{"compound": "BaSiO₃", "space_group": "Pna2₁", "method": "HSE", "conventional cell volume [Å³]": 324.0, "number of atoms in the cell": 20, "volume per atom [Å³]": 16.20}
{"compound": "Na₃PSe₄", "space_group": "Pmn2₁", "method": "GGA-PBEsol", "conventional cell volume [Å³]": 475.0, "number of formula units Z": 2}
{"compound": "AlP2N3", "space_group": "C2/m", "method": "LDA", "conventional cell volume (Z = 4) [Å³]": 280.8}
{"compound": "Ir₃Ni", "space_group": "R3̄m", "method": "GGA-PBEsol", "conventional cell volume (hexagonal axes, Z = 3) [Å³]": 159.6, "volume per atom [Å³]": 13.30}
{"compound": "Cu₂SnS₃", "space_group": "Cc", "method": "SevenNet-0 (machine-learned potential)", "conventional cell volume [Å³]": 490.7, "number of atoms in the cell": 24}
{"compound": "D022 NbAl₃", "method": "r²SCAN", "conventional cell volume [Å³]": 126.1, "number of atoms in the cell": 8}
{"compound": "ZrWAl", "space_group": "R3̄m", "method": "r²SCAN", "conventional cell volume (hexagonal axes, 54 atoms) [Å³]": 984.4}
{"compound": "MoAg", "space_group": "P6̄m2", "method": "GGA-PBEsol", "conventional cell volume (Z = 1) [Å³]": 31.70, "volume per atom [Å³]": 15.85}
{"compound": "B2O3", "space_group": "Pbcn", "method": "r²SCAN", "conventional cell volume (20 atoms) [Å³]": 149.6}
{"compound": "CuVF₇", "space_group": "C2/m", "method": "r2SCAN+U", "conventional cell volume [Å³]": 486.0, "number of atoms in the cell": 36, "volume per atom [Å³]": 13.50}
{"compound": "TaVCN", "space_group": "P3̄m1", "method": "rSCAN", "conventional cell volume (Z = 2) [Å³]": 81.14}
{"compound": "CsPrPt₂", "space_group": "R3̄m", "method": "r²SCAN", "conventional cell volume (hexagonal axes, Z = 3) [Å³]": 384.0}